[PET-OMat-S (machine-learned potential)] Y₃SbAsSe (C2): average volume per atom = 26.3 A^3/atom
[r2SCAN+rVV10] YNaCs₂Sb₂ (Ibam), at 300 K: κL,a = 1.2 W m-1 K-1, lattice contribution to the b-axis thermal conductivity = 0.72 W m-1 K-1, lattice thermal conductivity along the c axis = 1.5 W m-1 K-1
[r2SCAN] Al₄PdBa₂Si₃ (P-4m2): wavelength of the dip in reflectivity = 570 nm, reflectivity at the bottom of the spectral dip = 48 %
[SevenNet-l3i5 (machine-learned potential)] Pd₆ScSb (P4/mmm): bulk modulus K = 156 GPa
[r2SCAN] Ni₂Ti₄C (Fd-3m): ε2^inter(3 eV) = 20, ε2^inter(5 eV) = 8.5
[SOGGA] CuAuLaCa (F-43m): wavenumber of the lowest-lying optical phonon at the Brillouin zone centre (negative if imaginary) = 54.19 1/cm
[r2SCAN] CrMnCo4GaSn (P4/mmm) (remark: the magnetic order is undecided): net magnetic moment μ = 1.06 μ_B/atom
[r2SCAN] SmPd2Ge2 (I4/mmm), (001) surface, ending in half a plane of Sm over Ge: surface energy σ = 1.42 J/m²
[r2SCAN+rVV10] Sb(01-12)/monolayer Bi₂Te₃ contact: unrelaxed work of separation W_sep = 0.333 J/m², interfacial separation d_int = 3.412 Å, WF of the contact = 4.303 eV, vacuum-level shift ΔE_vac upon sheet adsorption = 0.125 eV
[rVV10] C₅FeS₅ (C2/c): hole effective mass (harmonic mean over directions) = 1.853 m_e
[r2SCAN] LiP (P2₁/c), at 300 K: ω at 50% κph accumulation = 68 1/cm, ω at 90% κph accumulation = 151 1/cm
[r2SCAN+rVV10 with HSE06 band edges] hexagonal BN(0001)/hexagonal CdSe(0001)A heterointerface: band offset VBM(BN) − VBM(CdSe) = -1.48 eV, band offset CBM(BN) − CBM(CdSe) = 2.58 eV
[r2SCAN] SnPd₈Mn₂ (C2/m): average volume per atom = 15.3 A^3/atom
[r2SCAN with HSE06 band edges] 10H-SiC (P3m1), N on C's site, site 1a at 0 0 0.68: (+1/0) level relative to the valence band maximum = 2.84 eV, (+1/0) level's depth below the conduction band minimum = 0.06 eV; vs lab value: SiC (4H, P63mc): defect level below the conduction band 0.066 eV (for N, donor); SiC (6H, P63mc): defect level below the conduction band 100 meV (for N, donor)
[r2SCAN] Al₂Ga₃P₃Sb₂ (R3m): wavenumber of the lowest-lying optical phonon at the Brillouin zone centre (negative if imaginary) = 42.13 1/cm, mean κ_lat (T = 300 K) = 20.16 W m-1 K-1, κph(300 K) perpendicular to the c axis = 24.54 W m-1 K-1, directionally averaged lattice thermal conductivity at 300 K without isotope scattering = 20.64 W m-1 K-1
[LAK] LaAg₄Ba (F-43m): enthalpy of formation = -0.08 eV per atom
[r2SCAN] Rh₂RuGe₄ (C2/m): bulk modulus K = 127 GPa
[r2SCAN] Co4GeN (C2/c): net magnetic moment μ = 0.00 μ_B/atom
[r2SCAN+rVV10] YVO₄(100) on PbTe(110): work per unit area to separate the interface into two free surfaces = 0.725 J/m², closest atomic contact across the interface = 2.40 Å, interfacial dipole energy = 0.101 eV
[r2SCAN] MoZr₄ (P-1): crystallographic density Dx = 7.17 g/cm³, decomposition energy (negative if stable) = 86 meV per atom, cohesive energy of the solid = 5.63 eV per atom, DOS at EF = 1.11 per eV per atom
[r2SCAN+rVV10] AcSbS3 (P21/m): electron effective mass at 9° from the a axis = 0.20 m_e, electron effective mass along b = 0.53 m_e, electron effective mass at 9° from c* = 1.6 m_e
[r2SCAN] Ca3Ni8Zn (R3m): average volume per atom = 14.2 A^3/atom
[HSE06+SOC] rutile-type CaCl₂, valence-band holes: S at carrier concentration 1e+18 cm⁻³ and T = 900 K = 762 μV K⁻¹, S at carrier concentration 1e+19 cm⁻³ and T = 900 K = 564 μV K⁻¹, S at carrier concentration 1e+20 cm⁻³ and T = 900 K = 368 μV K⁻¹, S at carrier concentration 1e+21 cm⁻³ and T = 900 K = 193 μV K⁻¹
[r2SCAN] Ba5Au2In (I4/mcm): total ms (with SOC) = 0.42 μB per formula unit